First-principles data

PBEsol, for the best-conducting or the mean polarisation gives BaCaCd (space group I4mm, no. 107) (wavelength: 532, thickness: 10) a lowest plasmon energy for the electric field along the most conductive direction or averaged over directions of 7.58 eV.

DFT (PBEsol) gives TiCrNb₂N₄ (space group P3m1, no. 156) (at 2.5 GPa) a calculated band gap of 0.00 eV.